When a freestanding sheet of RhTeBr is calculated with HSE06, the theoretical maximum gap around the Fermi energy is 1.343 eV and the theoretical HOMO-LUMO energy gap ΔEHL is 1.343 eV.
We ran r2SCAN on Mg₂TiSiN₄ in Pmn2₁ (at 600 K) and found that its cubic force at classical thermal amplitudes (% of harmonic) is 19, its percent of heat-carrying phonon scattering due to four-phonon processes is 5 and its percentage contribution of tunneling to thermal conductivity is 3.
We ran r2SCAN on Sc₃IrC₄ in C2/m and found that its second-order elastic constant C44 is 129 GPa, its second-order elastic constant C55 is 131 GPa, its second-order elastic constant C66 is 134 GPa, its second-order elastic constant C15 is -29.9 GPa, its second-order elastic constant C25 is -27.1 GPa and its second-order elastic constant C35 is -29.9 GPa.
When Ta₂WMo in Fm3̄m is calculated with PET-OMat-S (machine-learned potential) (remark: without LO-TO splitting), the highest phonon wavenumber at q = 0 (without LO–TO splitting) is 214 cm⁻¹.
We ran SevenNet-l3i5 (machine-learned potential) on TiAlTa₂O₈ in I4̄ and found that its second-order elastic constant C11 is 432.5 GPa, its second-order elastic constant C12 is 205.4 GPa, its second-order elastic constant C13 is 152.0 GPa, its second-order elastic constant C33 is 316.2 GPa and its second-order elastic constant C44 is -45.37 GPa.
When the (001) surface plane of rock-salt CrN in Fm3̄m (6.1 Å film) is calculated with r2SCAN (remark: not the ground state), the average nearest-neighbour interatomic distance is 2.086 Å, the vertical distance between the film's topmost and bottommost nuclei is 4.184 Å and the shortest interatomic distance is 2.080 Å.
When Sr₂ScZn₃Sn₄ in P4̄m2 is calculated with r2SCAN, the volume per atom is 26 A^3/atom.
When CuO in P42/mmc is calculated with LDA, the mean density of states in a window of roughly ±0.2 eV centred on EF is 0.549 states/eV per atom and the mean magnitude of the group velocity on the Fermi surface is 3.041 10⁵ m/s.
When La₆CO₅ in C2/m is calculated with r2SCAN (remark: metallic, and in good metals electrons carry most of the heat), the Pugh ratio (K/G) is 1.93, the longitudinal wave velocity is 5.42 km s⁻¹, the transverse speed of sound is 3.00 km s⁻¹, the average elastic wave velocity vm is 3.34 km s⁻¹, the θD is 382 K and the glass limit of κ_lat is 0.94 W/m-K.
When TaPt₂ in Immm (+1.2% shear strain between [100] and [010]) is calculated with r2SCAN, the frequency of the lowest Γ-point optical mode (negative values denote imaginary frequencies) is 106.8 cm⁻¹.
We ran r2SCAN+rVV10 on Ag2TaF8 in C2/m and found that its Fermi-level density of states is 0.11 per eV per atom.
We ran HSE06 on the (001) surface of Cu2InAlTe4 in I-4 (ending in half a plane of CuIn over 2 Te, from the bulk band edges) and found that its surface electron affinity is 3.4 eV.
We ran r2SCAN + spin-orbit coupling on p-type carriers in YMgScS₄ in Imma and found that its largest ratio of power factor to scattering time at room temperature with a thermopower of at least 100 μV/K in magnitude is 12 ×10¹⁰ W/(m K² s).
We ran r2SCAN+rVV10 shifted to the HSE06 gap on Lu2SiAt2 in R-3m and found that its ordinary refractive index at 589 nm is 2.98 and its refractive index along the c axis at 589 nm is 3.37.
We ran r2SCAN+rVV10 on La4GeAsI2 in P2/m and found that its formation energy per atom is -1.5 eV atom⁻¹.
When LaGeNbSe₅ in P4/nmm is calculated with r2SCAN+rVV10, the formation energy per atom is -0.8 eV atom⁻¹.